Calculated properties

crystal & symmetry & theory & result \\
\hline
V2S & P4/nmm & r2SCAN+rVV10 & ρλ figure of merit along the worst transport axis 66.3 ×10⁻¹⁶ Ω m² \\
EuSi2 (europium disilicide) & P6/mmm, #191 & DFT (r2SCAN) & ρλ figure of merit along the worst transport axis 32.8 ×10⁻¹⁶ Ω m² \\
Ga4LaSc3 & Pmma, #51 & DFT (r2SCAN) & ρλ figure of merit along the worst transport axis 26.0 ×10⁻¹⁶ Ω m² \\
Ag5Ga2Zn2 & P-1, #2 & DFT (r2SCAN) & ρλ figure of merit along the worst transport axis 13.3 ×10⁻¹⁶ Ω m² \\
LaRu2Ta2 & I4/mmm, #139 & DFT (r2SCAN) & ρλ figure of merit along the worst transport axis 19.7 ×10⁻¹⁶ Ω m² \\
Al5Mn2Y & I4/mmm, #139 & DFT (r2SCAN) & ρλ figure of merit along the worst transport axis 71.9 ×10⁻¹⁶ Ω m² \\
FeLaSn3 & I4mm, #107 & DFT (r2SCAN) & ρλ figure of merit along the worst transport axis 26.0 ×10⁻¹⁶ Ω m²; spin polarization P of the electric current 39 % \\
AgPd2Te3 & P-3m1, #164 & DFT (r2SCAN) & ρλ figure of merit along the worst transport axis 129 ×10⁻¹⁶ Ω m² \\
MnRh2Sr2 & Immm, #71 & DFT (r2SCAN) & ρλ figure of merit along the worst transport axis 34.7 ×10⁻¹⁶ Ω m² \\
Ag3Ga & P-6m2 & DFT (r2SCAN) & ρλ figure of merit along the worst transport axis 11.8 ×10⁻¹⁶ Ω m² \\